First-principles data

With DFT (r2SCAN), we obtain for Mg2SeS (R-3m) an isotropic average of the static dielectric tensor of 16.3, a mean polar optical phonon energy of 44 meV and an average phonon energy ⟨ħω⟩ of 24 meV.